Simulation summary

[r2SCAN meta-GGA] Sc3Nb2WC6 [C2/m]: unscreened free-electron (Drude) plasma energy = 4.34 eV, smallest eigenvalue of the unscreened plasma frequency tensor = 4.25 eV, lowest plasmon frequency = 21.86 eV, solar absorptance at zero transmittance = 52 %, VLT (10 nm film) = 29 %, bandwidth of hyperbolic dispersion = 0.00 eV
[r2SCAN meta-GGA] Pd4Cu3Sb2 [C2/m]: unscreened free-electron (Drude) plasma energy = 5.39 eV, smallest eigenvalue of the unscreened plasma frequency tensor = 4.62 eV, lowest plasmon frequency = 15.20 eV, plasmonic figure of merit −ε′/ε″ at 633 nm = 0.33, solar absorptance at zero transmittance = 36 %, VLT (10 nm film) = 32 %
[r2SCAN meta-GGA] LiScPd2 [P4/mmm]: unscreened free-electron (Drude) plasma energy = 5.11 eV, smallest eigenvalue of the unscreened plasma frequency tensor = 4.79 eV, lowest plasmon frequency = 9.36 eV, plasmonic figure of merit −ε′/ε″ at 633 nm = 0.37, solar absorptance at zero transmittance = 38 %, VLT (10 nm film) = 33 %
[r2SCAN meta-GGA] Ca2Ir3ZnAl4 [P-4m2]: unscreened free-electron (Drude) plasma energy = 4.22 eV, smallest eigenvalue of the unscreened plasma frequency tensor = 3.32 eV, lowest plasmon frequency = 15.63 eV, plasmonic figure of merit −ε′/ε″ at 633 nm = 0.71, solar absorptance at zero transmittance = 34 %, VLT (10 nm film) = 30 %
[r2SCAN meta-GGA] BaSrCa2Ni [P4/mmm]: unscreened free-electron (Drude) plasma energy = 2.48 eV, lowest plasmon frequency = 4.79 eV, energy width of the transparent range above the plasmon = 0.00 eV, plasmonic figure of merit −ε′/ε″ at 633 nm = 0.42, solar absorptance at zero transmittance = 45 %, VLT (10 nm film) = 42 %
[r2SCAN meta-GGA] Ca4LaGa5 [P4/mmm]: unscreened free-electron (Drude) plasma energy = 5.13 eV, smallest eigenvalue of the unscreened plasma frequency tensor = 4.49 eV, lowest plasmon frequency = 11.32 eV, plasmonic figure of merit −ε′/ε″ at 633 nm = 0.65, solar absorptance at zero transmittance = 34 %, VLT (10 nm film) = 29 %
[r2SCAN meta-GGA] Zr8In [I4/mmm]: unscreened free-electron (Drude) plasma energy = 2.82 eV, smallest eigenvalue of the unscreened plasma frequency tensor = 2.66 eV, lowest plasmon frequency = 15.96 eV, plasmonic figure of merit −ε′/ε″ at 633 nm = 0.26, solar absorptance at zero transmittance = 37 %, VLT (10 nm film) = 24 %
[r2SCAN meta-GGA] Ca2Al7 [R-3m]: unscreened free-electron (Drude) plasma energy = 4.45 eV, smallest eigenvalue of the unscreened plasma frequency tensor = 4.03 eV, lowest plasmon frequency = 13.75 eV, plasmonic figure of merit −ε′/ε″ at 633 nm = 0.53, solar absorptance at zero transmittance = 27 %, VLT (10 nm film) = 16 %
[r2SCAN meta-GGA] Ca4Ag3In [Pmm2]: unscreened free-electron (Drude) plasma energy = 3.67 eV, smallest eigenvalue of the unscreened plasma frequency tensor = 3.01 eV, lowest plasmon frequency = 10.14 eV, plasmonic figure of merit −ε′/ε″ at 633 nm = 1.0, solar absorptance at zero transmittance = 30 %, VLT (10 nm film) = 43 %
[r2SCAN meta-GGA] Ca2NiAu [Amm2]: unscreened free-electron (Drude) plasma energy = 3.95 eV, smallest eigenvalue of the unscreened plasma frequency tensor = 2.88 eV, lowest plasmon frequency = 7.52 eV, plasmonic figure of merit −ε′/ε″ at 633 nm = 0.25, solar absorptance at zero transmittance = 42 %, VLT (10 nm film) = 32 %
[r2SCAN meta-GGA] Y3Ru2Sn3 [C2/m]: unscreened free-electron (Drude) plasma energy = 3.23 eV, smallest eigenvalue of the unscreened plasma frequency tensor = 2.76 eV, lowest plasmon frequency = 14.27 eV, solar absorptance at zero transmittance = 44 %, VLT (10 nm film) = 24 %, bandwidth of hyperbolic dispersion = 0.00 eV
[r2SCAN+rVV10] AuSb2As2 [C2/m]: unscreened free-electron (Drude) plasma energy = 6.54 eV, smallest eigenvalue of the unscreened plasma frequency tensor = 3.21 eV, lowest plasmon frequency = 16.86 eV, plasmonic figure of merit −ε′/ε″ at 633 nm = 0.58, solar absorptance at zero transmittance = 24 %, VLT (10 nm film) = 13 %
[r2SCAN meta-GGA] W4Ir5Ga [P4/mmm]: unscreened free-electron (Drude) plasma energy = 6.33 eV, smallest eigenvalue of the unscreened plasma frequency tensor = 5.24 eV, solar absorptance at zero transmittance = 39 %, VLT (10 nm film) = 15 %, bandwidth of hyperbolic dispersion = 0.00 eV, interband ε2 averaged over 800–2500 nm = 28
[r2SCAN meta-GGA] La2NiSiN [P2_1/m]: unscreened free-electron (Drude) plasma energy = 2.28 eV, smallest eigenvalue of the unscreened plasma frequency tensor = 1.22 eV, lowest plasmon frequency = 12.74 eV, solar absorptance at zero transmittance = 56 %, VLT (10 nm film) = 39 %, bandwidth of hyperbolic dispersion = 0.00 eV
[r2SCAN meta-GGA] PdAgAuAl [P4mm]: unscreened free-electron (Drude) plasma energy = 7.28 eV, plasmonic figure of merit −ε′/ε″ at 633 nm = 2.0, solar absorptance at zero transmittance = 24 %, VLT (10 nm film) = 41 %, bandwidth of hyperbolic dispersion = 0.00 eV, interband ε2 averaged over 800–2500 nm = 35
[r2SCAN meta-GGA] Cu6TiGeS8 [F-43m]: unscreened free-electron (Drude) plasma energy = 1.56 eV, lowest plasmon frequency = 1.09 eV, energy width of the transparent range above the plasmon = 0.00 eV, solar absorptance at zero transmittance = 68 %, VLT (10 nm film) = 53 %, interband ε2 averaged over 800–2500 nm = 6.2
[r2SCAN meta-GGA] Ti7Bi2 [P-62m]: unscreened free-electron (Drude) plasma energy = 1.55 eV, smallest eigenvalue of the unscreened plasma frequency tensor = 1.42 eV, lowest plasmon frequency = 16.98 eV, solar absorptance at zero transmittance = 44 %, VLT (10 nm film) = 21 %, bandwidth of hyperbolic dispersion = 0.00 eV
[r2SCAN meta-GGA] ScPt5Ga [P4/mmm]: unscreened free-electron (Drude) plasma energy = 4.78 eV, smallest eigenvalue of the unscreened plasma frequency tensor = 3.93 eV, lowest plasmon frequency = 20.72 eV, solar absorptance at zero transmittance = 41 %, VLT (10 nm film) = 13 %, bandwidth of hyperbolic dispersion = 0.00 eV
[r2SCAN meta-GGA] Pa3Hg [P4/mmm]: unscreened free-electron (Drude) plasma energy = 5.49 eV, smallest eigenvalue of the unscreened plasma frequency tensor = 5.11 eV, lowest plasmon frequency = 14.88 eV, plasmonic figure of merit −ε′/ε″ at 633 nm = 0.33, solar absorptance at zero transmittance = 28 %, VLT (10 nm film) = 13 %
[r2SCAN meta-GGA] CaCu4Ag [F-43m]: unscreened free-electron (Drude) plasma energy = 5.44 eV, lowest plasmon frequency = 9.22 eV, plasmonic figure of merit −ε′/ε″ at 633 nm = 0.63, solar absorptance at zero transmittance = 31 %, VLT (10 nm film) = 33 %, interband ε2 averaged over 800–2500 nm = 38
[r2SCAN meta-GGA] Y3RhAu2Zn3 [P-62m]: unscreened free-electron (Drude) plasma energy = 3.97 eV, smallest eigenvalue of the unscreened plasma frequency tensor = 3.41 eV, lowest plasmon frequency = 13.32 eV, plasmonic figure of merit −ε′/ε″ at 633 nm = 0.60, solar absorptance at zero transmittance = 37 %, VLT (10 nm film) = 35 %
[r2SCAN meta-GGA] CoP [Pnma]: unscreened free-electron (Drude) plasma energy = 3.93 eV, smallest eigenvalue of the unscreened plasma frequency tensor = 3.66 eV, lowest plasmon frequency = 22.41 eV, solar absorptance at zero transmittance = 52 %, VLT (10 nm film) = 25 %, bandwidth of hyperbolic dispersion = 0.00 eV
[r2SCAN meta-GGA] La2Cu2In [Cmmm]: unscreened free-electron (Drude) plasma energy = 3.89 eV, smallest eigenvalue of the unscreened plasma frequency tensor = 3.02 eV, lowest plasmon frequency = 10.59 eV, plasmonic figure of merit −ε′/ε″ at 633 nm = 0.17, solar absorptance at zero transmittance = 40 %, VLT (10 nm film) = 28 %
[r2SCAN meta-GGA] SrMgSn6 [Amm2]: unscreened free-electron (Drude) plasma energy = 3.94 eV, smallest eigenvalue of the unscreened plasma frequency tensor = 3.61 eV, lowest plasmon frequency = 12.62 eV, plasmonic figure of merit −ε′/ε″ at 633 nm = 0.39, solar absorptance at zero transmittance = 30 %, VLT (10 nm film) = 15 %